| compound | space group | method | average hole effective mass (HSE06) [mₑ] |
|---|---|---|---|
| AlBe2CN | P63/mmc, hexagonal | HSE06 with spin-orbit coupling where it matters, averaged at 300 K, over all directions | 0.44 |